First-principles data

compound; symmetry; system; method; result
AgBi; Pmma; -; mBEEF; density of states within about 0.4 eV of the Fermi level 0.407 states/eV per atom
Sc6CoNi3Zn2; I4mm; +1.6% biaxial strain in the (001) plane, other dimensions held; DFT (PBEsol); "density of states within about 0.4 eV of the Fermi level 0.710 states/eV per atom; energy relative to the unstrained cell 6.271 meV/atom; mean in-plane stress, positive in tension 3.797 GPa"